Within DFT-r2SCAN, Ba4SrAu [P21/m] is found to have a cell volume of 649.7 Å³ and a number of formula units Z of 2.
Within rVV10, SnPb5S5Te [No. 156] is found to have a cell volume of 351.0 Å³, a number of atoms in the cell of 12 and a volume per atom of 29.25 Å³.
Within DFT-PBE, PbPt5Re4 [No. 65] is found to have a cell volume of 324.0 Å³ and a number of atoms in the cell of 20.
In2Zn3Ni5 [No. 12] was studied in DFT-r2SCAN, where its cell volume equals 261.0 Å³ and its number of atoms in the cell equals 20.
Within vdW-DF, IrCu5 [C2/m] is found to have a cell volume (12 atoms) of 158.3 Å³.
Pd3Ge [No. 221] was studied in DFT-PBE, where its cell volume (Z = 1) equals 60.76 Å³.
Within PET-OMat-S (machine-learned potential), Mn4NbTi [No. 186] is found to have a cell volume (Z = 2) of 154.9 Å³.
Within r²SCAN+U+rVV10, HoCoFeCl7 [P-1] is found to have a cell volume (80 atoms) of 1778 Å³.
Within PET-MAD-S 1.6 (machine-learned potential), CsBi2F7 [Cmmm] is found to have a cell volume of 393.5 Å³, a number of formula units Z of 2 and a volume per atom of 19.67 Å³.
Within r²SCAN+U, ZnCu2O4 [No. 141] is found to have a cell volume of 304.6 Å³ and a number of formula units Z of 4.
pyrite-type CdS2 [No. 205] was studied in DFT-HSE06, where its cell volume (12 atoms) equals 256.2 Å³ and its volume per atom equals 21.35 Å³.
Zn2Ti [No. 164] was studied in DFT-PBEsol, where its cell volume equals 86.60 Å³ and its number of formula units Z equals 2.
Within PET-OMAD-S (machine-learned potential), In2NaSbTe2 [No. 119] is found to have a cell volume of 443.3 Å³, a number of formula units Z of 2 and a volume per atom of 36.95 Å³.
Pb7Sn2 [P-31m] was studied in LAK, where its cell volume (Z = 1) equals 305.6 Å³.
orthorhombic diantimony triselenide [No. 62] was studied in HSE06+D3, where its cell volume (20 atoms) equals 551.9 Å³.
Within HSEsol, Sn2Cs2O3 [No. 62] is found to have a cell volume (28 atoms) of 752.4 Å³ and a volume per atom of 26.87 Å³.
ordered Si0.5Ge0.5 [No. 12] was studied in GFN1-xTB (tight binding), where its cell volume equals 555.6 Å³ and its number of atoms in the cell equals 24.
Within DFT-r2SCAN, fluorite-type In2Au is found to have a cell volume (12 atoms) of 283.4 Å³.
SnZr2O6 [C2] was studied in rigid-ion Morse (force field) (remark: doubtful), where its cell volume equals 477.1 Å³ and its number of atoms in the cell equals 18.
Ga4CrV7N4 [No. 12] was studied in DFT-r2SCAN, where its cell volume (Z = 4) equals 749.4 Å³.
SnZnCuCrVMg [No. 166] was studied in DFT-r2SCAN, where its cell volume (hexagonal axes) equals 2375 Å³, its number of formula units Z equals 24 and its volume per atom equals 16.49 Å³.
Within DFT-r2SCAN, Al2CuLiS4 [No. 82] is found to have a cell volume (Z = 2) of 303.0 Å³.
AlAgMo3Ti3 [No. 146] was studied in DFT-HSE06, where its cell volume (hexagonal axes) equals 378.5 Å³ and its number of formula units Z equals 3.
Within DFT (LDA), AlZn2Sc [No. 123] is found to have a cell volume of 62.49 Å³ and a number of formula units Z of 1.